1. SnTa2O6 (C2/c), In on Sn's site: r²SCAN with HSE06 band edges 300 K emission peak width (FWHM) for capture of a CBM electron by the 0 charge state 0.53 eV
2. C7H8MnO7 (P3221, No. 154): r²SCAN with spin–orbit coupling magnetic anisotropy constant K -0.035 MJ/m³, magnetic anisotropy energy (MAE) -0.055 meV per magnetic atom